Within r2SCAN+U, V3MoO6 (R3) is found to have a bulk over shear modulus of 3.47, a longitudinal sound speed of 7.44 km/s, a transverse sound speed of 3.40 km/s, a mean sound speed of 3.83 km/s, a Debye temperature of 519 K and a minimum lattice thermal conductivity of 1.6 W/(m K).

PbSi₅Ge₆ (P3m1, trigonal) was studied in HSE06, where its theoretical band gap equals 0.00 eV.

Mg3VBr8 (R-3m) was studied in r2SCAN+U+rVV10, where its volume equals 26.4 Å³/atom.

Within r2SCAN+rVV10, amorphous LaOxNy (O:N = 79:21) (remark: a learned potential made the glass) is found to have a density of 6.03 g/cm³.

La₃AuGa₂ (P4/mmm, tetragonal) was studied in r2SCAN, where its states at the Fermi level per eV per atom of its element (La 5d) equals 1.15, its states at the Fermi level per eV per atom of its element (La 4f) equals 0.12, its states at the Fermi level per eV per atom of its element (Au 5d) equals 0.20, its states at the Fermi level per eV per atom of its element (Ga 4s) equals 0.043 and its states at the Fermi level per eV per atom of its element (Ga 4p) equals 0.63.

defect chalcopyrite mercury gallium selenide (I4̄, tetragonal) was studied in r2SCAN+rVV10, where its elastic constant (C11) equals 59.0 GPa, its elastic constant (C12) equals 27.1 GPa, its elastic constant (C13) equals 35.2 GPa, its elastic constant (C33) equals 59.3 GPa, its elastic constant (C44) equals 31.7 GPa and its elastic constant (C66) equals 27.7 GPa.

CoGaAlO₄ (P4₁, tetragonal) was studied in r2SCAN+U, where its electrons per atom (filled shells, Co 3d) equals 7.2, its band centre from the valence band top (filled shells, Co 3d) equals -2.33 eV, its electrons per atom (filled shells, Ga 4s) equals 0.5, its band centre from the valence band top (filled shells, Ga 4s) equals -6.84 eV, its electrons per atom (filled shells, Ga 4p) equals 0.8 and its band centre from the valence band top (filled shells, Ga 4p) equals -4.80 eV.

Within r2SCAN, VRhP (Pnma) is found to have an energy above hull of 0.0 meV/atom, a cohesive energy of 5.41 eV/atom and a density of 7.71 g/cm³.

Within r2SCAN, SrAg₄Al₄ (I4/m, tetragonal) is found to have a states at the Fermi level of 0.18 per eV per atom.

Within rVV10, MoSeTe (C2/m, monoclinic) is found to have a formation energy of -0.19 eV/atom.

Within r2SCAN, Rb₂CuBrF₆ (I4/mmm, tetragonal) is found to have an electron mass (in the ab plane) of 0.82 m_e.

manganese thiogallate (MnGa₂S₄) (I4̄2m, tetragonal) was studied in r2SCAN, where its bulk over shear modulus equals 1.94, its longitudinal sound speed equals 4.75 km/s, its transverse sound speed equals 2.63 km/s, its mean sound speed equals 2.93 km/s, its Debye temperature equals 313 K and its minimum lattice thermal conductivity equals 0.72 W/(m K).

Within r2SCAN, Pd₃AgAu₄ (C2/m, monoclinic) is found to have a width of hyperbolic range of 0.00 eV and a mean interband ε2 from 800 to 2500 nm of 28.

A nitrogen-for-sulfur substitution (N_S) in ordered GeSe₀.₂₅S₀.₇₅ (P1̄, triclinic) (most favourable growth environment for this defect, position 2i, (x, y, z) = (0.21, 0.69, 0.15)) was studied in r2SCAN+rVV10 with HSE06 band edges (remark: further charges may be stable), where its formation energy with Fermi level in mid gap equals 1.72 eV.

ordered In₂Se₀.₅S₂.₅ (Pmmn, orthorhombic) was studied in r2SCAN+rVV10, where its band centre from the valence band top (filled shells, S 3p) equals -2.40 eV.

CdZnSe2 (Pmc21) was studied in PET-OMat-S (machine-learned potential), where its volume equals 26.6 Å³/atom.